Calculated properties

[r²SCAN] SrSiN2 (No. 14): calculated density = 4.33 g/cc, formation energy ΔEcp relative to the most competing phases = -90 meV per atom, atomization energy per atom = 5.40 eV/atom
[r²SCAN] Y3RuO6 (No. 148): calculated density = 5.91 g/cc, formation energy ΔEcp relative to the most competing phases = 57 meV per atom, atomization energy per atom = 6.69 eV/atom
[r²SCAN+rVV10] Cu2Ni4Se5 (No. 194): calculated density = 7.18 g/cc, atomization energy per atom = 4.04 eV/atom
[r²SCAN+rVV10] a-Ta2O5–SiO2–HfO2 (34.2 mol% Ta2O5, 45.6 mol% SiO2, 20.1 mol% HfO2) (remark: a learned potential made the glass): mass density (ρ) = 5.90 g/cc
[r²SCAN+rVV10] GaReI6 (No. 182): calculated density = 5.46 g/cc, formation energy ΔEcp relative to the most competing phases = 114 meV per atom, atomization energy per atom = 2.66 eV/atom
[r²SCAN+rVV10] Ba2RhGe (No. 160): calculated density = 5.17 g/cc
[r²SCAN] Cs3LiGe4 (No. 62): calculated density = 4.06 g/cc, formation energy ΔEcp relative to the most competing phases = -7 meV per atom, atomization energy per atom = 2.73 eV/atom
[r²SCAN] Mg13Cu15Be5 (No. 8): calculated density = 4.64 g/cc, formation energy ΔEcp relative to the most competing phases = 36 meV per atom, atomization energy per atom = 3.11 eV/atom, DOS at EF = 0.30 per eV per atom
[r²SCAN+rVV10] amorphous As40Ge25Se35 (remark: a learned potential made the glass): mass density (ρ) = 4.625 g/cc, Young's modulus (Y) = 25.520 GPa, average number of nearest neighbors per atom = 2.890, bond length (mean) = 2.446 Å, formation energy = -0.040 eV/atom
[r²SCAN+rVV10] La2Ni2Te (No. 187): calculated density = 6.97 g/cc, formation energy ΔEcp relative to the most competing phases = 55 meV per atom, atomization energy per atom = 5.00 eV/atom, DOS at EF = 0.96 per eV per atom
[r²SCAN] HgTl2O (No. 160): calculated density = 10.34 g/cc, formation energy ΔEcp relative to the most competing phases = 9 meV per atom, atomization energy per atom = 2.36 eV/atom
[r²SCAN+rVV10] amorphous Ge28Se55Te17 (remark: a learned potential made the glass): mass density (ρ) = 4.451 g/cc, Young's modulus (Y) = 16.155 GPa, average number of nearest neighbors per atom = 2.563, bond length (mean) = 2.439 Å, formation energy = -0.128 eV/atom